| Crystal | Symmetry | Theory | Density of states at the Fermi level with spin-orbit coupling [per eV per atom] |
|---|---|---|---|
| AuCa3Sb | P2_1/m | r2SCAN+rVV10 | 0.37 |
| La3Pd2Sn2 | Pbcm | DFT-r2SCAN | 0.47 |